Computed values

monoclinic cesium uranyl chloride (Cs2UO2Cl4) (C2/m); r2SCAN+rVV10; isochoric specific heat at 298 K: 0.301 J/(g K)
Sr4SnS5 (I4); r2SCAN+rVV10; isochoric specific heat at 298 K: 0.376 J/(g K)
Ag2In2Te3S (C2); r2SCAN+rVV10; isochoric specific heat at 298 K: 0.223 J/(g K)
monoclinic LaSc3S6 (P21/m); r2SCAN meta-GGA; isochoric specific heat at 298 K: 0.486 J/(g K)
tetragonal SrCaTe2 (P4/mmm); r2SCAN+rVV10; isochoric specific heat at 298 K: 0.254 J/(g K)
hexagonal molybdenum sulfide selenide (MoSeS) (P-6m2); r2SCAN+rVV10; isochoric specific heat at 298 K: 0.317 J/(g K)
monoclinic Ba2Bi2O2Te3 (C2/m); r2SCAN+rVV10; isochoric specific heat at 298 K: 0.191 J/(g K)
Ba3VS5 (Pnma); r2SCAN+rVV10; isochoric specific heat at 298 K: 0.333 J/(g K)
rhombohedral SrCaY4S8 (R3m); r2SCAN+rVV10; isochoric specific heat at 298 K: 0.436 J/(g K)
rhombohedral Rb3K5H8 (R-3m); r2SCAN meta-GGA; isochoric specific heat at 298 K: 0.662 J/(g K)
CaAl2SiN4 (Pmn21); r2SCAN meta-GGA; isochoric specific heat at 298 K: 0.706 J/(g K)
orthorhombic CsNa3P4O12·4H2O (Imm2); r2SCAN meta-GGA; isochoric specific heat at 298 K: 0.819 J/(g K)
triclinic Cd(CH4N2S)2(SCN)2·2H2O (P-1); r2SCAN+rVV10; isochoric specific heat at 298 K: 0.909 J/(g K)
P-copper(I) tetrathiomolybdate; r2SCAN+rVV10; isochoric specific heat at 298 K: 0.438 J/(g K)
InAl3N4 (Cm); r2SCAN meta-GGA; isochoric specific heat at 298 K: 0.516 J/(g K)
NaYSiO4 (Pnma); r2SCAN meta-GGA; isochoric specific heat at 298 K: 0.616 J/(g K)